Task: estimate the SevenNet-0 (machine-learned potential) result for lithium hexafluorogermanate (space group P-31m, trigonal).
Answer: cell volume V 92.08 Å³ and number of atoms in the cell 9

Task: estimate the GGA-PBEsol result for Ge₂Si₃ (space group Imm2, orthorhombic).
Answer: volume of the unit cell 420.4 Å³ and number of formula units Z 4

Task: estimate the r²SCAN result for Cs2PtBi2 (space group Cmcm).
Answer: cell volume V 839.9 Å³ and number of atoms in the cell 20

Task: estimate the Stillinger-Weber (force field) result for Cd3HgS3Te (space group Pc).
Answer: volume of the unit cell (16 atoms) 431.0 Å³

Task: estimate the r²SCAN result for Ba2Bi2O5 (space group P21/c).
Answer: unit cell volume (Z = 2) 339.4 Å³

Task: estimate the r2SCAN+U result for Sr2RhVO6 (space group I4/m).
Answer: cell volume (20 atoms) 232.4 Å³ and volume per atom 11.62 Å³

Q: What does r²SCAN give for TiWB (space group Cmcm)?
A: The unit-cell volume is 147.1 Å³ and the number of atoms in the cell is 12.

Task: estimate the r²SCAN result for tetragonal silicon disulfide.
Answer: volume of the conventional unit cell 268.2 Å³, number of atoms in the cell 12 and volume per atom 22.35 Å³